Computed values

compound	space group	case	theory	remark	result
ordered CaZn$_{2}$Sn$_{0.5}$Ge$_{1.5}$	P$\bar{4}$m2, no. 115	-	r²SCAN	-	ρλ along the worst axis 173 ×10⁻¹⁶ Ω m²
Na2EuInSb2	Pmc21	-	r2SCAN+rVV10	-	atomic volume 29.7 Å³/atom
ordered MgSn$_{0.5}$Ge$_{0.5}$N$_{2}$	Pmn2$_{1}$, no. 31	-	r2SCAN with spin–orbit coupling	-	magnitude of the valence-band spin splitting 3 meV; energy separation of the spin-split conduction bands 0.00 meV
Rh$_{2}$Si/InP(110) interface	-	-	r²SCAN	-	interfacial energy γ 0.87 J/m^2
Ni4ZnB	Immm	-	r²SCAN	-	shortest B–B bond length 1.72 Å; nearest-neighbour bond length d(Ni–B) 1.93 Å; nearest-neighbour bond length d(Ni–Zn) 2.45 Å
C$_{14}$H$_{20}$BN	P2$_{1}$/m, no. 11	-	r2SCAN+rVV10 shifted to the HSE06 gap	-	direct-transition absorption onset at α = 1 × 10⁴ cm⁻¹ 3.77 eV; computed absorption edge offset above E$_{g}$ 0.14 eV; direct-transition absorption onset at α = 10 × 10⁴ cm⁻¹ 3.86 eV; α$_{dir}$(589 nm) 0.00 per μm; maximum theoretical PV efficiency for a 0.5-micrometer-thick absorber (direct absorption only) 0.4 %
lutetium stannate (Lu$_{2}$Sn$_{2}$O$_{7}$)	Fd$\bar{3}$m, no. 227	-	HSE06	-	magnetization M 0.00 Bohr magnetons per atom
zinc-blende ZnTe	-	Hf$_{i}$ migration, charge state +1, unpaired electrons: 3	HSE06	The search reached its limit of time before it had tried every likely hop, so a lower path is likelier than usual; If the spin changes on the way, to 1 unpaired electrons, the barrier in r2SCAN could be as low as 0.99 eV; this method missed its lab check	activation energy for 3D migration 1.76 eV
P63/mmc C(0001) on P4/nmm BiOI(001)	-	-	r2SCAN+rVV10	-	closest atomic contact across the interface 3.61 Å
Pb$_{2}$CdTe$_{3}$	Immm, no. 71	-	PBEsol	-	B$_{0}$ 47 GPa
MnPd$_{14}$Cu	P4/mmm, no. 123	-	r²SCAN	-	saturation magnetisation μ_0M_s 0.41 T; spin polarization ratio at the Fermi level -28 %
EuMnNH$_{2}$	P4/mmm, no. 123	-	r²SCAN	-	Drude plasma energy ħΩ_p 1.96 eV; Fermi velocity v$_{F}$ (rms) 1.77 ×10⁵ m/s; resistivity–mean free path product (ρλ) 26.8 ×10⁻¹⁶ Ω m²; ħω_p,min 0.73 eV; largest principal plasma frequency 2.35 eV; ρ$_{0λ}$ along the best axis 19.0 ×10⁻¹⁶ Ω m²